Computed values

r²SCAN+rVV10 predicts that C8H21NO4S (#2) has an effective mass of electrons of 1.40 mₑ.
rVV10 predicts that C8H7BrO2 (P-1) (+1% biaxial strain in the (001) plane) has an effective mass of electrons of 6.06 mₑ.
GAM predicts that Al5N2P3 (#160) has an effective mass of electrons of 0.21 mₑ.
r2SCAN meta-GGA predicts that Sr2Zr3O8 (#12) has an effective mass of electrons of 1.30 mₑ.
r²SCAN+D3(BJ)-ATM gives C20H8S2 (#14) (at 3 GPa) an effective mass of electrons of 3.24 mₑ.
DFT (PBEsol) gives Sr2ZrSnO6 (Fm-3m) an effective mass of electrons of 0.37 mₑ.
r²SCAN+rVV10 gives NaAgAl2Te4 (#82) an effective mass of electrons of 0.19 mₑ.
MS2 predicts that Sn4GeSe5 (#79) has an effective mass of electrons of 0.16 mₑ.
r2SCAN meta-GGA gives AgPtTeO6 (#15) an effective mass of electrons of 1.50 mₑ.
r2SCAN meta-GGA gives Mg4GeS6 (Cc) an effective mass of electrons of 0.36 mₑ.
r²SCAN+rVV10 gives C13H13FO4S (#2) an effective mass of electrons of 5.80 mₑ.
r²SCAN+rVV10 predicts that C12H17N3O7 (#2) has an effective mass of electrons of 5.00 mₑ.
HSE06 with spin-orbit coupling where it matters, over all directions predicts that HgGa2Ge2Si4Se2 (P-3m1) has an effective mass of electrons of 0.27 mₑ.
r2SCAN meta-GGA gives Bi6MgO7(PO4)2 (C2) an effective mass of electrons of 0.79 mₑ.
r2SCAN meta-GGA predicts that KAl3Ge2O9 (P63/mmc) has an effective mass of electrons of 0.47 mₑ.
r²SCAN+U gives TlFeCr2O8 (#12) an effective mass of electrons of 3.10 mₑ.
HLE16 gives CdZn4STe4 (I-4) an effective mass of electrons of 0.17 mₑ.
r²SCAN+rVV10 predicts that Cs2NaAsCl6 (#225) has an effective mass of electrons of 0.59 mₑ.
BEEF-vdW predicts that K2CdGeO4 (#82) has an effective mass of electrons of 0.42 mₑ.
r2SCAN meta-GGA predicts that Na2UTiSe4 (P2/m) has an effective mass of electrons of 1.70 mₑ.
HSE06 + SOC predicts that Ag2Te2O7 (#74) has an effective mass of electrons of 0.50 mₑ.